formula  symmetry  theory  computed electronic band gap [eV]  experimental value
LiNbO3-type zinc metatitanate  R3c, no. 161  DFT-HSE06  4.6  ZnTiO3 (R-3): band gap 3.06 eV
ZrIrCuIn  F-43m  HSE03  0.0  -